Formula & Space group & Method & Remark & Total spin moment [μB per formula unit] \\
\hline
NaRaP & P-62m, #189 & r²SCAN & - & 0.00 \\
NaMg4Ta4WRu2 & P4/mmm, #123 & GGA-PBEsol & - & 0.00 \\
LuCo4Ga & F-43m, #216 & r²SCAN & another spin order may be lower & 6.42 \\
Co2Cu & C2/m, #12 & GGA-PBEsol & another spin order may be lower & 3.20 \\
CeGeAsO6 & P312, #149 & r²SCAN & the magnetic order is undecided & 1.00 \\
VI2 & Pbcn, #60 & r2SCAN+U+rVV10 & - & 3.0 \\
Sr2YFeO6 & Fm-3m & LAK & not the ground state & 3.0 \\
Rh3Co4Ru5 & C2, #5 & GGA-PBEsol & doubtful; another spin order may be lower & 3.82 \\